r²SCAN predicts that the Hf-Co-Ir compound Hf5Co2Ir (space group No. 140) has a volume of 17.9 Å³ per atom.
r²SCAN predicts that the Ta-Nb-Al compound TaNb2Al2 (space group No. 127) has a volume of 17.0 Å³ per atom.